Simulation summary

LiScO2 (space group I41/amd), interstitial H
functional: DD-RSH-CAM
trap level Et − Ev (+/-): 5.45 eV
trap depth Ec − Et (+/-): 2.00 eV